{"compound": "alpha-cristobalite SiO2", "space_group": "P41212", "experiment": "density = 2.26 g/cm³ (cristobalite, X-ray density, phase in fly ash sintered at 1200 C, X-ray diffraction), cohesive energy = 6.4 eV per atom (α-cristobalite)", "method": "r2SCAN+rVV10", "density [g/cm³]": 2.47, "energy above competing phases [meV/atom]": 16, "cohesive energy [eV/atom]": 6.54}
{"compound": "HgXe3", "space_group": "No. 194", "method": "r2SCAN+rVV10", "density [g/cm³]": 4.75, "energy above competing phases [meV/atom]": 111, "cohesive energy [eV/atom]": 0.20}
{"compound": "BaF4O2U", "space_group": "No. 2", "method": "r2SCAN", "density [g/cm³]": 6.49, "energy above competing phases [meV/atom]": -29, "cohesive energy [eV/atom]": 5.86}
{"compound": "Al3Zr2", "space_group": "No. 43", "experiment": "density = 4.7 g/cm³ (X-ray density)", "method": "r2SCAN", "density [g/cm³]": 4.70, "energy above competing phases [meV/atom]": 8, "cohesive energy [eV/atom]": 5.00, "states at Fermi level [per eV per atom]": 0.49}
{"compound": "InKMg2S4", "space_group": "No. 121", "method": "r2SCAN", "density [g/cm³]": 2.73, "energy above competing phases [meV/atom]": 111, "cohesive energy [eV/atom]": 3.62}
{"compound": "Al3FeSc3Si2", "space_group": "No. 189", "system": "NM calculation", "method": "r2SCAN", "density [g/cm³]": 3.66, "cohesive energy [eV/atom]": 4.74, "states at Fermi level [per eV per atom]": 0.25}
{"compound": "BaIn4Ir", "space_group": "No. 51", "method": "r2SCAN", "density [g/cm³]": 8.52, "energy above competing phases [meV/atom]": 2, "cohesive energy [eV/atom]": 3.61, "states at Fermi level [per eV per atom]": 0.29}
{"compound": "CaMn2O6Os", "space_group": "No. 1", "method": "r2SCAN", "density [g/cm³]": 6.28, "cohesive energy [eV/atom]": 5.36}
{"compound": "fluorite-type H2Sc", "experiment": "density = 2.851 g/cm³ (X-ray)", "method": "r2SCAN+rVV10", "density [g/cm³]": 2.91, "energy above competing phases [meV/atom]": -33, "cohesive energy [eV/atom]": 3.74, "states at Fermi level [per eV per atom]": 0.22}
{"compound": "Cl6HfTl2", "space_group": "No. 148", "experiment": "Cl6HfTl2 (Fm-3m): density = 5.25 g/cm³", "method": "r2SCAN+rVV10", "density [g/cm³]": 5.47, "energy above competing phases [meV/atom]": -92, "cohesive energy [eV/atom]": 3.98}
{"compound": "Cs5GdSe4", "space_group": "Pmmn", "method": "PBE", "density [g/cm³]": 3.68, "energy above competing phases [meV/atom]": 25, "cohesive energy [eV/atom]": 3.10}
{"compound": "FeLaNi8Zn4", "space_group": "No. 140", "method": "r2SCAN", "density [g/cm³]": 8.28, "cohesive energy [eV/atom]": 3.92, "states at Fermi level [per eV per atom]": 0.668}